Formula & Space group & Functional & Electron-phonon coupling parameter & Electron MFP at 300 K [nm] \\
\hline
antiperovskite La$_{3}$AlN & Pm-3m & r2SCAN meta-GGA & 0.378 & 5.948 \\
B2 MgAg & Pm-3m & r2SCAN meta-GGA & 0.236 & 25.85 \\